Q: What does DFT (r2SCAN) give for CoZnIn (space group Pmmm, orthorhombic)?
A: The occupation n_5p per In atom is 2.5 and the DOS-weighted average of E − E$_{F}$ over occupied In 5p states is -3.39 eV.

Task: estimate the DFT (r2SCAN) result for LaCF (space group C2/m, monoclinic).
Answer: occupation n_2p per F atom 5.5 and DOS-weighted average of E − E$_{F}$ over occupied F 2p states -7.42 eV

Task: estimate the r2SCAN+rVV10 result for La$_{3}$Te$_{4}$Br (space group Pnma, orthorhombic).
Answer: occupation n_5d per La atom 1.8, occupation n_4f per La atom 0.2, lanthanum 4f band centre (filled states only, valence band top at zero) -1.66 eV, occupation n_5s per Te atom 1.7, tellurium 5s band centre (filled states only, valence band top at zero) -10.48 eV and occupation n_5p per Te atom 4.5

Q: What does DFT (r2SCAN) give for SrNb$_{10}$SiO$_{19}$ (space group P6$_{3}$, hexagonal)?
A: The occupation n_4d per Nb atom is 3.1, the niobium 4d band centre (filled states only, valence band top at zero) is -3.75 eV, the occupation n_3p per Si atom is 0.8, the silicon 3p band centre (filled states only, valence band top at zero) is -7.66 eV, the occupation n_2p per O atom is 4.9 and the oxygen 2p band centre (filled states only, valence band top at zero) is -5.33 eV.

Task: estimate the DFT (r2SCAN) result for ScTi$_{2}$ZnN (space group P4/mmm, tetragonal).
Answer: occupation n_2p per N atom 4.2 and DOS-weighted average of E − E$_{F}$ over occupied N 2p states -5.14 eV

Q: What does r2SCAN+rVV10 give for La$_{5}$InSe$_{8}$ (space group I-4, tetragonal)?
A: The occupation n_4p per Se atom is 4.5 and the selenium 4p band centre (filled states only, valence band top at zero) is -2.88 eV.

Task: estimate the DFT (r2SCAN) result for AgAu$_{2}$In$_{2}$ (space group P4/mbm, tetragonal).
Answer: occupation n_5p per In atom 2.1 and DOS-weighted average of E − E$_{F}$ over occupied In 5p states -3.93 eV

Task: estimate the r2SCAN+rVV10 result for Rb2Sn2(NH3) (space group P21/c).
Answer: occupation n_4p per Rb atom 6.0, rubidium 4p band centre (filled states only, valence band top at zero) -12.10 eV, occupation n_5s per Sn atom 1.6, tin 5s band centre (filled states only, valence band top at zero) -5.99 eV, occupation n_5p per Sn atom 2.9 and tin 5p band centre (filled states only, valence band top at zero) -1.09 eV

Q: What does DFT (r2SCAN) give for ThRhH$_{6}$ (space group R-3m, rhombohedral)?
A: The occupation n_1s per H atom is 1.1 and the DOS-weighted average of E − E$_{F}$ over occupied H 1s states is -6.02 eV.

Task: estimate the DFT (r2SCAN) result for HfZr$_{3}$ (space group Pmm2, orthorhombic).
Answer: occupation n_5d per Hf atom 3.0, DOS-weighted average of E − E$_{F}$ over occupied Hf 5d states -1.62 eV, occupation n_4d per Zr atom 3.1 and DOS-weighted average of E − E$_{F}$ over occupied Zr 4d states -1.61 eV

Q: What does DFT (r2SCAN) give for Ba$_{2}$GdPaO$_{6}$ (space group Fm-3m, cubic)?
A: The occupation n_5p per Ba atom is 5.9, the barium 5p band centre (filled states only, valence band top at zero) is -12.02 eV, the occupation n_5d per Gd atom is 1.3, the gadolinium 5d band centre (filled states only, valence band top at zero) is -2.64 eV, the occupation n_4f per Gd atom is 7.1 and the gadolinium 4f band centre (filled states only, valence band top at zero) is -1.87 eV.

Q: What does DFT (r2SCAN) give for LaAu$_{3}$Zn$_{4}$ (space group P4/mmm, tetragonal)?
A: The occupation n_3d per Zn atom is 10 and the DOS-weighted average of E − E$_{F}$ over occupied Zn 3d states is -7.48 eV.